{"compound": "MgZn3S4", "space_group": "No. 166", "method": "r2SCAN meta-GGA", "density [g/cm^3]": 4.37, "energy above the convex hull of competing phases [meV/atom]": 242, "cohesive energy of the solid [eV/atom]": 3.16}
{"compound": "Sc2HfTaRu4", "space_group": "No. 123", "method": "DFT (PBEsol)", "E_form [eV/atom]": -0.65}
{"compound": "Pd3Pt4Cu", "space_group": "C2/m", "method": "r2SCAN meta-GGA", "average volume of palladium atoms by Bader partitioning [Å^3]": 14.0, "average volume of platinum atoms by Bader partitioning [Å^3]": 16.4, "average volume of copper atoms by Bader partitioning [Å^3]": 10.3}
{"compound": "amorphous Sb25Te38Se37", "method": "r2SCAN+rVV10", "remark": "a learned potential made the glass", "harmonic cV at 100 K [J g⁻¹ K⁻¹]": 0.187, "harmonic cV at 150 K [J g⁻¹ K⁻¹]": 0.208, "harmonic cV at 200 K [J g⁻¹ K⁻¹]": 0.217, "harmonic cV at 250 K [J g⁻¹ K⁻¹]": 0.222, "harmonic cV at 300 K [J g⁻¹ K⁻¹]": 0.224, "harmonic cV at 400 K [J g⁻¹ K⁻¹]": 0.227}
{"compound": "K2NiF4-type K2FeF4", "method": "r2SCAN+U", "Néel transition temperature [K]": 45, "magnetic transition temperature (MFA) [K]": 109, "TCW [K]": -112, "magnon bandwidth [meV]": 14, "maximum spin wave speed c_max [km/s]": 6.3, "measured": "Néel temperature 67 K"}
{"compound": "CuNiF6", "space_group": "R-3", "method": "r2SCAN+U", "effective density of states in the valence band at 300 K [per cm³]": 1.1e+21, "energy offset ΔE to the next same-spin valence band [eV]": 0.00, "energy spacing ΔE between the α- and β-spin valence-band tops [eV]": 0.12}
{"compound": "Mg2OSe", "space_group": "No. 59", "method": "r2SCAN meta-GGA", "hole effective mass along a [mₑ]": 0.23, "b-axis hole effective mass [mₑ]": 9.6, "hole effective mass along [001] [mₑ]": 11}
{"compound": "antifluorite Mg2C", "method": "vdW-DF3-opt1", "frequency of the lowest Γ-point optical mode (negative values denote imaginary frequencies) [1/cm]": 375.3}
{"compound": "UNi4Sn", "space_group": "F-43m", "method": "r2SCAN meta-GGA", "5s-projected electron count per Sn site in the occupied bands": 1.2, "occupied Sn 5s band center relative to the Fermi level [eV]": -8.25, "5p-projected electron count per Sn site in the occupied bands": 2.6, "occupied Sn 5p band center relative to the Fermi level [eV]": -3.96}
{"compound": "Y5NiSe4", "space_group": "No. 87", "system": "Br atom occupying a Se lattice site (Br_Se), 1-in-12 replacement", "method": "r2SCAN meta-GGA", "substitution energy E_sub [eV]": 1.17}
{"compound": "Ti2FePtSb2", "space_group": "No. 122", "method": "r2SCAN meta-GGA", "square root of the c-axis mean-square displacement (MSD) of Sb at 298 K [Å]": 0.064, "rms displacement of Sb perpendicular to c at 298 K [Å]": 0.064}
{"compound": "Fm-3m NaF (100) with a Fm-3m Ag (100) overlayer", "method": "r2SCAN+rVV10 with HSE06 band edges", "remark": "this method failed a lab check: a barrier's change between two metals on one substrate", "electron injection barrier [eV]": 3.77, "hole injection barrier [eV]": 5.07}